orthorhombic intermetallic GdSn2 (space group Cmcm) was studied in DFT (r2SCAN), where its net moment equals 0.00 μB/formula unit.

Within hybrid DFT (HSE06), tetragonal intermetallic Sc2PtHgSn2 (space group P-4m2) is found to have a net moment of 0.00 μB/formula unit.